Calculated properties

Y5Ir2 in C2/c | CHGNet 0.3.0 (machine-learned potential) | cell volume V (Z = 4): 735.4 Å³
WNi in P4/mmm | MACE-MPA-0 (machine-learned potential) | conventional cell volume (Z = 1): 26.81 Å³
Hf3Ir3GaGe2 in P-62m | PET-OMAD-S (machine-learned potential) | conventional cell volume: 144.9 Å³ | number of atoms in the cell: 9
Ba3HgN2O in P4/mmm | LDA | unit-cell volume (Z = 1): 151.9 Å³
Sr2ZnO3 in C2/c | r²SCAN | cell volume (48 atoms): 723.4 Å³ | volume per atom: 15.07 Å³
MgSc2O4 in Fd-3m | r²SCAN | volume of the conventional unit cell: 669.2 Å³ | number of atoms in the cell: 56
Mg4STe3 in Pmn21 | LDA | volume of the unit cell (16 atoms): 471.6 Å³
AgRhS2 in R-3m | r²SCAN | unit cell volume (hexagonal axes, 12 atoms): 231.5 Å³
rhombohedral barium bismuth oxide | HSE | conventional cell volume (hexagonal axes): 493.0 Å³ | number of formula units Z: 6 | volume per atom: 16.43 Å³
Ti4Pt2B9 in P3m1 | r²SCAN | conventional cell volume: 283.5 Å³ | number of atoms in the cell: 30 | volume per atom: 9.450 Å³
CsRbPdSi2 in P3m1 | vdW-DF-C09 | volume of the conventional unit cell (Z = 1): 203.6 Å³
NbNBr in P3m1 | rev-vdW-DF2 | cell volume V (Z = 1): 53.80 Å³
HgICl in I212121 | HSE06+D3 | cell volume V (Z = 4): 410.3 Å³ | volume per atom: 34.19 Å³
PbSnS3 in Pnma | HSE06+D3 | unit cell volume (Z = 4): 445.0 Å³
hexagonal yttrium manganate in P63cm | B3LYP | conventional cell volume (30 atoms): 379.2 Å³
KScZr2O2N2 in R-3m | r²SCAN | cell volume (hexagonal axes, 24 atoms): 310.3 Å³